First-principles data

When electrons in the conduction band of lanthanum orthovanadate (LaVO₄) (P4/nbm) is calculated with HSE06 with spin–orbit coupling, the 300 K Seebeck coefficient when doped to 1e+18 carriers per cubic centimeter is -508 μV K⁻¹, the 300 K Seebeck coefficient when doped to 1e+19 carriers per cubic centimeter is -313 μV K⁻¹, the 300 K Seebeck coefficient when doped to 1e+20 carriers per cubic centimeter is -145 μV K⁻¹ and the 300 K Seebeck coefficient when doped to 1e+21 carriers per cubic centimeter is -57 μV K⁻¹.

We ran HSE06 with spin–orbit coupling on hole carriers in Ba₂HfO₆Pt (Fm3̄m) and found that its 300 K Seebeck coefficient when doped to 1e+18 carriers per cubic centimeter is 697 μV K⁻¹, its 300 K Seebeck coefficient when doped to 1e+19 carriers per cubic centimeter is 498 μV K⁻¹, its 300 K Seebeck coefficient when doped to 1e+20 carriers per cubic centimeter is 303 μV K⁻¹ and its 300 K Seebeck coefficient when doped to 1e+21 carriers per cubic centimeter is 128 μV K⁻¹.

We ran r2SCAN with spin–orbit coupling on electrons in the conduction band of indium monoarsenide (InAs) (remark: The undoped crystal's own electrons and holes change the coefficient by 10 μV/K or more up to 10¹⁸ per cm³ at 600 K and up to 10¹⁸ at 900 K, and the second set's often at heavier doping and lower temperature too. Those values hang on the gap, and on giving electrons and holes the same relaxation time. r2SCAN usually makes a gap too narrow. HSE06 gives these bands a gap of 0.32 eV) and found that its 300 K Seebeck coefficient when doped to 1e+18 carriers per cubic centimeter is -59 μV K⁻¹ and its 300 K Seebeck coefficient when doped to 1e+19 carriers per cubic centimeter is -33 μV K⁻¹.

When electrons in the conduction band of Ba₂CaO₃ (P3̄m1) is calculated with HSE06 with spin–orbit coupling, the 300 K Seebeck coefficient when doped to 1e+18 carriers per cubic centimeter is -520 μV K⁻¹, the 300 K Seebeck coefficient when doped to 1e+19 carriers per cubic centimeter is -324 μV K⁻¹, the 300 K Seebeck coefficient when doped to 1e+20 carriers per cubic centimeter is -144 μV K⁻¹ and the 300 K Seebeck coefficient when doped to 1e+21 carriers per cubic centimeter is -37 μV K⁻¹.

When electrons in the conduction band of MgS₄Ta₂ (Imm2) is calculated with r2SCAN with spin–orbit coupling (remark: The undoped crystal's own electrons and holes change the coefficient by 10 μV/K or more up to 10¹⁸ per cm³ at 300 K, up to 10¹⁹ at 600 K and up to 10²⁰ at 900 K, and the second set's often at heavier doping and lower temperature too. Those values hang on the gap, and on giving electrons and holes the same relaxation time. r2SCAN usually makes a gap too narrow. HSE06 gives these bands a gap of 0.48 eV), the 300 K Seebeck coefficient when doped to 1e+18 carriers per cubic centimeter is -479 μV K⁻¹, the 300 K Seebeck coefficient when doped to 1e+19 carriers per cubic centimeter is -309 μV K⁻¹, the 300 K Seebeck coefficient when doped to 1e+20 carriers per cubic centimeter is -150 μV K⁻¹ and the 300 K Seebeck coefficient when doped to 1e+21 carriers per cubic centimeter is -55 μV K⁻¹.

When electrons in the conduction band of strontium metavanadate (SrV₂O₆) (P3̄1m) is calculated with r2SCAN with spin–orbit coupling, the 300 K Seebeck coefficient when doped to 1e+18 carriers per cubic centimeter is -703 μV K⁻¹, the 300 K Seebeck coefficient when doped to 1e+19 carriers per cubic centimeter is -504 μV K⁻¹, the 300 K Seebeck coefficient when doped to 1e+20 carriers per cubic centimeter is -306 μV K⁻¹ and the 300 K Seebeck coefficient when doped to 1e+21 carriers per cubic centimeter is -112 μV K⁻¹.

We ran HSE06 with spin–orbit coupling on hole carriers in CaSb₂Zn₂ (P3̄m1) and found that its 300 K Seebeck coefficient when doped to 1e+18 carriers per cubic centimeter is 340 μV K⁻¹, its 300 K Seebeck coefficient when doped to 1e+19 carriers per cubic centimeter is 178 μV K⁻¹ and its 300 K Seebeck coefficient when doped to 1e+20 carriers per cubic centimeter is 53 μV K⁻¹.

We ran HSE06 with spin–orbit coupling on electrons in chalcopyrite CdSnAs2 (I-42d) and found that its 300 K Seebeck coefficient when doped to 1e+18 carriers per cubic centimeter is -90 μV K⁻¹ and its 300 K Seebeck coefficient when doped to 1e+19 carriers per cubic centimeter is -33 μV K⁻¹.

When electrons in the conduction band of Cd(CH₄N₂S)₂(SCN)₂·2H₂O (P1̄) is calculated with r2SCAN with spin–orbit coupling, the 300 K Seebeck coefficient when doped to 1e+18 carriers per cubic centimeter is -665 μV K⁻¹, the 300 K Seebeck coefficient when doped to 1e+19 carriers per cubic centimeter is -466 μV K⁻¹, the 300 K Seebeck coefficient when doped to 1e+20 carriers per cubic centimeter is -270 μV K⁻¹ and the 300 K Seebeck coefficient when doped to 1e+21 carriers per cubic centimeter is -87 μV K⁻¹.

When hole carriers in Al₃LaO₆ (C2/c) is calculated with r2SCAN with spin–orbit coupling, the 300 K Seebeck coefficient when doped to 1e+18 carriers per cubic centimeter is 653 μV K⁻¹, the 300 K Seebeck coefficient when doped to 1e+19 carriers per cubic centimeter is 456 μV K⁻¹, the 300 K Seebeck coefficient when doped to 1e+20 carriers per cubic centimeter is 263 μV K⁻¹ and the 300 K Seebeck coefficient when doped to 1e+21 carriers per cubic centimeter is 96 μV K⁻¹.

We ran r2SCAN with spin–orbit coupling on hole carriers in rucklidgeite (Bi₂PbTe₄) (remark: The undoped crystal's own electrons and holes change the coefficient by 10 μV/K or more up to 10¹⁹ per cm³ at 300 K, up to 10²⁰ at 600 K and up to 10²⁰ at 900 K, and the second set's often at heavier doping and lower temperature too. Those values hang on the gap, and on giving electrons and holes the same relaxation time. r2SCAN usually makes a gap too narrow. HSE06 gives these bands a gap of 0.11 eV) and found that its 300 K Seebeck coefficient when doped to 1e+18 carriers per cubic centimeter is 105 μV K⁻¹, its 300 K Seebeck coefficient when doped to 1e+19 carriers per cubic centimeter is 268 μV K⁻¹, its 300 K Seebeck coefficient when doped to 1e+20 carriers per cubic centimeter is 123 μV K⁻¹ and its 300 K Seebeck coefficient when doped to 1e+21 carriers per cubic centimeter is 33 μV K⁻¹.

When electrons in the conduction band of half-Heusler BiRhTi is calculated with r2SCAN with spin–orbit coupling (remark: The undoped crystal's own electrons and holes change the coefficient by 10 μV/K or more up to 10¹⁸ per cm³ at 600 K and up to 10¹⁹ at 900 K, and the second set's often at heavier doping and lower temperature too. Those values, of which some even have their sign reversed, hang on the gap, and on giving electrons and holes the same relaxation time), the 300 K Seebeck coefficient when doped to 1e+18 carriers per cubic centimeter is -650 μV K⁻¹, the 300 K Seebeck coefficient when doped to 1e+19 carriers per cubic centimeter is -454 μV K⁻¹, the 300 K Seebeck coefficient when doped to 1e+20 carriers per cubic centimeter is -276 μV K⁻¹ and the 300 K Seebeck coefficient when doped to 1e+21 carriers per cubic centimeter is -159 μV K⁻¹.

When hole carriers in AsBaO₆V (P2₁/c) is calculated with HSE06 with spin–orbit coupling, the 300 K Seebeck coefficient when doped to 1e+18 carriers per cubic centimeter is 694 μV K⁻¹, the 300 K Seebeck coefficient when doped to 1e+19 carriers per cubic centimeter is 495 μV K⁻¹, the 300 K Seebeck coefficient when doped to 1e+20 carriers per cubic centimeter is 297 μV K⁻¹ and the 300 K Seebeck coefficient when doped to 1e+21 carriers per cubic centimeter is 99 μV K⁻¹.

When hole carriers in molybdic anhydride (MoO₃) (Pnma) is calculated with r2SCAN with spin–orbit coupling, the 300 K Seebeck coefficient when doped to 1e+18 carriers per cubic centimeter is 733 μV K⁻¹, the 300 K Seebeck coefficient when doped to 1e+19 carriers per cubic centimeter is 536 μV K⁻¹, the 300 K Seebeck coefficient when doped to 1e+20 carriers per cubic centimeter is 344 μV K⁻¹ and the 300 K Seebeck coefficient when doped to 1e+21 carriers per cubic centimeter is 169 μV K⁻¹.

We ran r2SCAN with spin–orbit coupling on electrons in the conduction band of olivine-type InLiO₄Si and found that its 300 K Seebeck coefficient when doped to 1e+18 carriers per cubic centimeter is -381 μV K⁻¹, its 300 K Seebeck coefficient when doped to 1e+19 carriers per cubic centimeter is -193 μV K⁻¹ and its 300 K Seebeck coefficient when doped to 1e+20 carriers per cubic centimeter is -58 μV K⁻¹.

When electrons in the conduction band of 4H-aluminium nitride (P6₃mc) is calculated with r2SCAN with spin–orbit coupling, the 300 K Seebeck coefficient when doped to 1e+18 carriers per cubic centimeter is -484 μV K⁻¹, the 300 K Seebeck coefficient when doped to 1e+19 carriers per cubic centimeter is -289 μV K⁻¹, the 300 K Seebeck coefficient when doped to 1e+20 carriers per cubic centimeter is -116 μV K⁻¹ and the 300 K Seebeck coefficient when doped to 1e+21 carriers per cubic centimeter is -35 μV K⁻¹.